- SiGe3 (space group P-4m2): GFN1-xTB (tight binding) volume of the unit cell 94.88 Å³, number of atoms in the cell 4, volume per atom 23.72 Å³
- Cu₄TiAs₂P₂ (space group I4/mmm): r2SCAN+rVV10 volume of the unit cell 267.8 Å³, number of atoms in the cell 18
- FeIr7 (space group Fm-3m): SevenNet-l3i5 (machine-learned potential) (remark: not the ground state) volume of the unit cell (32 atoms) 456.0 Å³
- Zr2Ti3Ni2 (space group C2/m): PBEsol volume of the unit cell (Z = 2) 231.5 Å³